Within r2SCAN, Li4OCl2 (I4/mmm) is found to have a nearest neighbours (Li–O) of 1.89 Å and a nearest neighbours (Li–Cl) of 2.53 Å. CsRbNpS<sub>3</sub> (C2/c, No. 15) was studied in r2SCAN+rVV10, where its nearest neighbours (Np–S) equals 2.52 Å, its nearest neighbours (Rb–S) equals 3.15 Å and its nearest neighbours (Cs–S) equals 3.68 Å.